First-principles data

We ran CHGNet 0.3.0 (machine-learned potential) on Cu [Fm-3m] and found that its volume of the conventional unit cell is 47.32 Å³ and its number of atoms in the cell is 4. We ran r²SCAN on InZr₂N MAX phase and found that its volume of the conventional unit cell is 139.8 Å³ and its number of atoms in the cell is 8. We ran HISS on TiIr [P4/mmm] and found that its volume of the conventional unit cell (2 atoms) is 29.27 Å³ and its volume per atom is 14.63 Å³. We ran HSE06 on Ba2SrTiSn2O9 [P-3m1] and found that its volume of the unit cell (15 atoms) is 199.2 Å³. We ran r²SCAN on ordered Hf₀.₅Zr₀.₂₅Ti₀.₂₅N [Pmmm] and found that its cell volume (8 atoms) is 89.58 Å³ and its volume per atom is 11.20 Å³. We ran r²SCAN on Cu3ScO6 [Cmmm] and found that its cell volume V is 202.8 Å³, its number of formula units Z is 2 and its volume per atom is 10.14 Å³. When AlTi2V2N3 [P63/mmc] is calculated with r²SCAN, the cell volume is 172.2 Å³ and the number of atoms in the cell is 16. We ran r²SCAN on KBi(NH3) [Cm] and found that its volume of the unit cell is 441.8 Å³ and its number of formula units Z is 4. When zinc-blende SiGe is calculated with GFN1-xTB (tight binding), the unit cell volume is 185.1 Å³ and the number of formula units Z is 4. We ran GFN1-xTB (tight binding) on Pt₂TiSe₆ [P3̄m1] and found that its volume of the conventional unit cell (9 atoms) is 168.3 Å³. We ran r²SCAN-L on TaKO₃ [P4mm] and found that its conventional cell volume (5 atoms) is 64.13 Å³. When BiTlTi₆ [Pm3̄] is calculated with PBEsol, the unit cell volume (Z = 1) is 142.0 Å³. When Na₄H₄Cl₅F₃ [Cm] is calculated with HSE06, the unit-cell volume is 587.0 Å³ and the number of formula units Z is 2. When TaNb₂VO₈ [P2/m] is calculated with PBEsol, the volume of the conventional unit cell is 135.7 Å³ and the number of formula units Z is 1. When ZnK₂SiS₄ [C2] is calculated with r²SCAN+rVV10, the cell volume V is 402.7 Å³, the number of atoms in the cell is 16 and the volume per atom is 25.17 Å³. We ran r²SCAN+rVV10 on Rb₃Se₂H [P2₁/c] and found that its cell volume (24 atoms) is 807.4 Å³. When Bi₂Mg₂Ca [P3̄m1] is calculated with r²SCAN, the volume of the unit cell is 150.4 Å³ and the number of atoms in the cell is 5. We ran r²SCAN+rVV10 on Ruddlesden-Popper Sr2TiO4 [I4/mmm] and found that its cell volume (Z = 2) is 188.6 Å³. We ran r²SCAN on MoO2 [I41/amd] and found that its cell volume V (Z = 4) is 128.4 Å³ and its volume per atom is 10.70 Å³. We ran r²SCAN on ScYO₂ [R3̄m] and found that its unit cell volume (hexagonal axes, Z = 3) is 200.5 Å³ and its volume per atom is 16.71 Å³. We ran PBEsol on ordered In₀.₇₅Al₀.₂₅Sb₀.₆₂₅P₀.₁₂₅As₀.₂₅ [Imm2] and found that its volume of the conventional unit cell (32 atoms) is 971.3 Å³. We ran LDA on Nb2W3C2N3 [P-6m2] and found that its unit-cell volume (Z = 1) is 103.9 Å³ and its volume per atom is 10.39 Å³. We ran HSE06 on PdAg₃La₂ [Pmm2] and found that its unit cell volume (6 atoms) is 148.4 Å³ and its volume per atom is 24.74 Å³. When Mg₂LaPN₄ [P3₁21] is calculated with r²SCAN, the unit cell volume (Z = 3) is 303.1 Å³. When RuCuO₃F [P1̄] is calculated with r²SCAN+U, the conventional cell volume is 140.4 Å³ and the number of formula units Z is 2. We ran PET-OMAD-S (machine-learned potential) on BiCuBa [P6̄m2] and found that its unit cell volume (3 atoms) is 89.80 Å³. When In₈As₇P [F4̄3m] is calculated with r²SCAN+rVV10, the unit cell volume is 1777 Å³, the number of formula units Z is 4 and the volume per atom is 27.77 Å³. When Ga₆S₂OSe₆ [Imm2] is calculated with HSE06, the volume of the unit cell is 723.7 Å³ and the number of formula units Z is 2. When TiZrN₂ [P6̄m2] is calculated with PBEsol, the unit cell volume is 42.21 Å³ and the number of formula units Z is 1. When chalcopyrite GaCuTe₂ is calculated with r²SCAN, the unit cell volume is 437.2 Å³ and the number of formula units Z is 4. We ran r²SCAN+rVV10 on Ta₂TeSe₂ [P2₁/m] and found that its unit-cell volume is 215.4 Å³ and its number of formula units Z is 2. We ran LDA on tetragonal TlInTe2 [I4/mcm] and found that its conventional cell volume (16 atoms) is 479.4 Å³ and its volume per atom is 29.97 Å³.